First-principles data

| Formula | Space group | Method | RPA bulk modulus [GPa] |
|---|---|---|---|
| Hf2TeSe | P-6m2 | the RPA on the bulk modulus (on r2SCAN's orbitals) | 120 |